Calculated properties

P42/nmc HfO2(001) on Fm-3m CaS(100)
functional: r2SCAN+rVV10 with HSE06 band edges
hole barrier from the film into the substrate: -2.99 eV
electron barrier from the substrate into the film: -0.08 eV